Calculated properties

Crystal	Space group	Theory	E_form [eV atom⁻¹]
Na2OsBr6 (sodium osmium bromide)	P2_1/c	r2SCAN+rVV10	-0.91